Calculated properties

In the lab, Zn2VO4 (Fd-3m) shows a density of 5200 kg/m³. At the r2SCAN+U level, tetragonal Zn$_{2}$VO$_{4}$ (space group P4$_{1}$22) shows an energy above hull (E$_{hull}$) of 19 meV atom⁻¹ and a ρ of 5.52 g cm⁻³. As measured, Sr3Ce(CO3)3(PO4) (R3m) has a density of 3.71 g/cm³ (daqingshanite-(Ce), trigonal, single crystal, calculated from measured cell, natural mineral, X-ray density). According to r2SCAN+U, Sr3Ce(CO3)3(PO4) (space group R3m) has an energy above hull (E$_{hull}$) of 5 meV atom⁻¹ and a ρ of 4.15 g cm⁻³.